DFT results

## Hf4AgN2 (space group Cmcm, no. 63)
DFT-r2SCAN results
Im ε_inter at ħω = 3 eV: 11
Im ε_inter at ħω = 5 eV: 7.0

## TaPd4Zn5 (space group P4/mmm, no. 123)
DFT-r2SCAN results
Im ε_inter at ħω = 0.5 eV: 74
Im ε_inter at ħω = 0.75 eV: 60
Im ε_inter at ħω = 1 eV: 41
Im ε_inter at ħω = 1.25 eV: 30
Im ε_inter at ħω = 1.5 eV: 22
Im ε_inter at ħω = 2 eV: 15

## In5Ga2Bi2 (space group Cmce, no. 64)
r2SCAN+rVV10 results
Im ε_inter at ħω = 3 eV: 11
Im ε_inter at ħω = 5 eV: 2.3

## TiPd2Ag (space group P4/mmm)
DFT-r2SCAN results
Im ε_inter at ħω = 3 eV: 29
Im ε_inter at ħω = 5 eV: 6.1

## ScCo2NiC (space group P4/mmm, no. 123)
DFT-r2SCAN results
Im ε_inter at ħω = 0.5 eV: 19
Im ε_inter at ħω = 0.75 eV: 13
Im ε_inter at ħω = 1 eV: 16
Im ε_inter at ħω = 1.25 eV: 21
Im ε_inter at ħω = 1.5 eV: 18
Im ε_inter at ħω = 2 eV: 15

## Y8P3Te3S (space group R-3m, no. 166)
r2SCAN+rVV10 results
Im ε_inter at ħω = 3 eV: 6.7
Im ε_inter at ħω = 5 eV: 8.0

## Pd5ZnSi (space group P4/mmm, no. 123)
DFT-r2SCAN results
Im ε_inter at ħω = 0.5 eV: 34
Im ε_inter at ħω = 0.75 eV: 24
Im ε_inter at ħω = 1 eV: 21
Im ε_inter at ħω = 1.25 eV: 19
Im ε_inter at ħω = 1.5 eV: 20
Im ε_inter at ħω = 2 eV: 20

## BaIn2Ga2 (space group I4/mmm)
DFT-r2SCAN results
Im ε_inter at ħω = 0.5 eV: 48
Im ε_inter at ħω = 0.75 eV: 38
Im ε_inter at ħω = 1 eV: 24
Im ε_inter at ħω = 1.25 eV: 22
Im ε_inter at ħω = 1.5 eV: 25
Im ε_inter at ħω = 2 eV: 20

## MgRhGe4 (space group I4/mcm, no. 140)
DFT-r2SCAN results
Im ε_inter at ħω = 3 eV: 19
Im ε_inter at ħω = 5 eV: 11

## Y3RhIr2Ga2Sn (space group Amm2, no. 38)
DFT-r2SCAN results
Im ε_inter at ħω = 3 eV: 15
Im ε_inter at ħω = 5 eV: 8.5

## Mg2SnBi (space group P1, no. 1)
r2SCAN+rVV10 results
Im ε_inter at ħω = 3 eV: 22
Im ε_inter at ħω = 5 eV: 5.8

## Zr2Ni2P3 (space group C2/m, no. 12)
DFT-r2SCAN results
Im ε_inter at ħω = 0.5 eV: 64
Im ε_inter at ħω = 0.75 eV: 45
Im ε_inter at ħω = 1 eV: 32
Im ε_inter at ħω = 1.25 eV: 30
Im ε_inter at ħω = 1.5 eV: 23
Im ε_inter at ħω = 2 eV: 17